Simulation summary

r2SCAN+U predicts that MgVO3 [Cmcm] (at 600 K) has an a-axis lattice thermal conductivity of 5.9 W m⁻¹ K⁻¹, a LTC along the b-axis of 4.4 W m⁻¹ K⁻¹ and a LTC along the c-axis of 6.3 W m⁻¹ K⁻¹.